Simulation summary

Task: estimate the AM05 result for rock-salt NbC [Fm-3m].
Answer: electronic density of states near the Fermi level (within about 0.2 eV) 0.356 states/eV per atom, mean Fermi velocity ⟨vF⟩ 8.294 10⁵ m/s, directionally averaged bare plasma frequency 7.626 eV and bulk resistivity × MFP, directional mean 7.029 10⁻¹⁶ Ω m²

Q: What does r²SCAN give for orthorhombic tungsten manganese boride W2Mn3B5 [Cmcm]?
A: The total magnetic moment per atom is 0.00 μ_B/atom.